DFT results

BaSrTi2O6 [Cm] was studied in r2SCAN, where its unit cell volume equals 249.4 Å³ and its number of atoms in the cell equals 20.